{"formula": "amorphous B56N44 at 2.359 g/cm³", "xc": "r2SCAN+rVV10", "remark": "a learned potential made the glass", "Young's modulus [GPa]": 241.243, "mean coordination": 3.280, "mean bond length [Å]": 1.512, "formation energy [eV/atom]": -0.758, "pressure [GPa]": 0.008}
{"formula": "copper mercury gallium sulfide (CuHg2GaS4)", "sg": "#82", "xc": "DFT-HSE06", "Young's modulus [GPa]": 69, "shear modulus [GPa]": 26, "bulk modulus [GPa]": 68}